Calculated properties

| crystal | space group | case | method | binding energy from the Fermi level [eV] | binding energy shift [eV] | initial state part of the shift [eV] | screening part of the shift [eV] |
|---|---|---|---|---|---|---|---|
| MnCoGe | Pnma | Mn 2p core level, reference: ferromagnetic MnP, in space group 62 | r²SCAN | 638.88 | 0.18 | -0.43 | 0.60 |
| Rh2 Sn1 | Pnma | Rh 3d core level, reference: rhodium, in space group 225 | r²SCAN | 306.52 | -0.68 | -0.82 | 0.14 |